Computed values

Ba2Pt4SnBi3 (P-4m2, tetragonal)
functional: r2SCAN+rVV10
resistivity times mean free path along worst axis: 38.8 ×10⁻¹⁶ Ω m²